With HSE06, we obtain for CuNi3Ru4 (P2/m) a volume of the conventional unit cell (8 atoms) of 97.78 Å³ and a volume per atom of 12.22 Å³. Calculations on Ni6Ta2VZn3 (Cmmm) with PBEsol yield a volume of the conventional unit cell of 294.6 Å³ and a number of atoms in the cell of 24. With r2SCAN, we obtain for InGaSSe2 (Cc) a volume of the conventional unit cell of 613.4 Å³ and a number of atoms in the cell of 20. With SCAN+rVV10, we obtain for BiBrSe (P6_3mc) a volume of the conventional unit cell of 189.5 Å³ and a number of atoms in the cell of 6. Calculations on Hg3MgSeTe3 (R3m) with PBEsol yield a volume of the conventional unit cell (hexagonal axes) of 781.5 Å³, a number of formula units Z of 3 and a volume per atom of 32.56 Å³. With LDA, we obtain for CuInPd2 (P4/mmm) a volume of the conventional unit cell (4 atoms) of 57.94 Å³. With r2SCAN, we obtain for Mg2CdZnO4 (I-42m) a volume of the conventional unit cell (16 atoms) of 204.8 Å³. With r2SCAN, we obtain for GeOTm (P6_3mc) a volume of the conventional unit cell of 202.8 Å³, a number of formula units Z of 4 and a volume per atom of 16.90 Å³. Calculations on Nb2O9Pb3Zr (P4/mmm) with PET-OMat-S (machine-learned potential) yield a volume of the conventional unit cell (Z = 1) of 212.5 Å³. With r2SCAN, we obtain for Sb2Sc3 (P4/nmm) a volume of the conventional unit cell (Z = 2) of 242.4 Å³ and a volume per atom of 24.24 Å³. With r2SCAN, we obtain for Hf2N2O19Sc4Si6 (C2/m) a volume of the conventional unit cell of 769.6 Å³, a number of formula units Z of 2 and a volume per atom of 11.66 Å³. Calculations on Ge2Na2O7Zr (P-1) with r2SCAN yield a volume of the conventional unit cell of 322.8 Å³ and a number of formula units Z of 2. Calculations on Ga3PSb2 (Imm2) with r2SCAN yield a volume of the conventional unit cell of 308.1 Å³ and a number of formula units Z of 2. Calculations on Cd2S3SeZn2 (Cmm2) with optB88-vdW yield a volume of the conventional unit cell of 374.6 Å³ and a number of formula units Z of 2. With r2SCAN+rVV10, we obtain for antifluorite ORb2 (Fm-3m) a volume of the conventional unit cell (12 atoms) of 301.0 Å³ and a volume per atom of 25.08 Å³. Calculations on SeTeZn2 (P3m1) with r2SCAN+D3(BJ) yield a volume of the conventional unit cell of 100.1 Å³ and a number of formula units Z of 1.